First-principles data

## La$_4$Cu$_6$MnS$_{10}$ (space group P$\bar{1}$)
vdW-DF-cx results
unit cell volume: 392.5 Å³
number of formula units Z: 1

## V7AlN2 (space group Fm-3m)
HSE06 results
unit cell volume (40 atoms): 469.7 Å³

## SnPb$_3$C$_2$Ge$_2$ (space group Pmm2)
GGA-PBEsol results
unit cell volume (8 atoms): 191.1 Å³
volume per atom: 23.89 Å³

## Ru$_2$Hf$_2$C$_3$ (space group C2/m)
PET-OMat-S (machine-learned potential) results
unit cell volume: 175.8 Å³
number of formula units Z: 2

## Ba$_4$SbAs (space group P4/mmm)
OFR2 results
unit cell volume (6 atoms): 249.1 Å³
volume per atom: 41.51 Å³

## PdThSe$_2$ (space group P2$_1$/c)
r²SCAN results
unit cell volume (16 atoms): 361.8 Å³

## WSnTe4 (space group P3m1)
rVV10 results
unit cell volume (Z = 1): 182.2 Å³

## Ni$_3$BeSi$_2$ (space group P2$_1$2$_1$2$_1$)
r²SCAN results
unit cell volume: 247.9 Å³
number of atoms in the cell: 24

## YScRhNi (space group F$\bar{4}$3m)
LDA results
unit cell volume (Z = 4): 269.9 Å³

## CsAuSe$_2$ (space group P4/mbm)
HSE06 results
unit cell volume (Z = 2): 268.0 Å³
volume per atom: 33.50 Å³

## La$_2$CoBe$_3$ (space group Pmm2)
r²SCAN+rVV10 results
unit cell volume (6 atoms): 113.0 Å³

## KPb$_2$Br$_5$ (space group I4/mcm)
r²SCAN+rVV10 results
unit cell volume (Z = 4): 985.9 Å³